First-principles data

Ti2Mn [I4/mmm]
functional: r²SCAN
magnetic moment: 1.15 μB per formula unit

MnCo2Ru [F-43m]
functional: r²SCAN
magnetic moment: 8.8 μB per formula unit

MgFeNi2C [P4/mmm]
functional: PBEsol
magnetic moment: 0.11 μB per formula unit

K2CuF5 [Pnma]
functional: r²SCAN
magnetic moment: 0.00 μB per formula unit

Mn2Au10AlIn [I4/mmm]
functional: r²SCAN
remark: another spin order may be lower
magnetic moment: 9.50 μB per formula unit

La2Co5B4 [Fmmm]
functional: r²SCAN
magnetic moment: 0.61 μB per formula unit

MgHg4Te5 [I-4]
functional: r²SCAN+rVV10
magnetic moment: 0.00 μB per formula unit

NiInO3 [P4/mbm]
functional: r²SCAN+U
magnetic moment: 1.0 μB per formula unit